Simulation summary

r2SCAN run on VRh4Zn3 intermetallic (space group Pmmm) finished: absorption cross section per unit volume of a small sphere in water from 400 to 700 nm = 11 μm²/μm³, absorption cross section per unit volume of a small sphere in water from 700 to 1350 nm = 3.5 μm²/μm³
PBEsol run on Pt5ZnAl2 (space group Cmmm) finished: density of states within about 0.2 eV of the Fermi energy = 0.162 states/eV per atom
r2SCAN run on LaIr2Zn2 intermetallic (space group P4/mmm) finished: ΔEf = -0.57 eV per atom
HSE06 run on beryllium mercury zinc selenide (Be2HgZn2Se5) (space group R3m), uniaxial strain ∥ [11-20]: +0.75% finished: computed bandgap energy = 1.54 eV